DFT results

| Formula | Symmetry | Theory | Remark | Result |
|---|---|---|---|---|
| Sc$_2$Zn$_3$In$_3$ | P$\bar{6}$m2 | r2SCAN | - | N(E$_F$) 0.38 per eV per atom |
| cubic inverse Heusler Mn$_2$RhSn | - | r2SCAN | elastically unstable | elastic stiffness constant C$_{11}$ 124 GPa; elastic stiffness constant C$_{12}$ 130 GPa; elastic stiffness constant C$_{44}$ 89.1 GPa |